First-principles data

Crystal; Space group; System; Method; Remark; Result
SnGe2C5; R3m; -; SevenNet-l3i5 (machine-learned potential); -; lowest optical phonon at the zone centre (negative if imaginary) 78.06 cm⁻¹
tetragonal hafnium cobalt tin telluride (Hf2Co2SnTe); #115; (101) facet, spin-paired calculation; r2SCAN+rVV10; may be polar; surface energy 2.0 J/m²
cubic strontium copper titanium oxide (SrCu3Ti4O12); #204; -; r2SCAN+U; -; largest spin moment within a sphere 0.69 μB
monoclinic cesium actinium plutonium oxide (Cs2Ac2PuO6); #12; -; DFT-HSE06; -; calculated least direct gap 3.21 eV
tetragonal Ni-Au-Al compound NiAuAl4; #123; -; DFT-r2SCAN; -; "plasma frequency 6.82 eV; rms Fermi velocity 9.27 ×10⁵ m/s; resistivity times mean free path 10.4 ×10⁻¹⁶ Ω m²; lowest plasma frequency 6.32 eV; highest plasma frequency 7.06 eV; resistivity times mean free path along best axis 9.75 ×10⁻¹⁶ Ω m²"
RhPd2Pt3; P4/mmm; -; DFT-r2SCAN; -; "shear modulus 77.4 GPa; Young's modulus 209 GPa; Poisson ratio 0.35; density 16.7 g/cm³; hydrostatic bulk modulus 226 GPa; universal anisotropy index 0.59"
amorphous Sb24S59Te17; -; -; r2SCAN+rVV10; -; "density 4.074 g/cm³; mean bond length 2.487 Å; formation energy -0.068 eV/atom"
FeNi3Pd12; P4/mmm; -; DFT-r2SCAN; -; magnetisation 0.53 T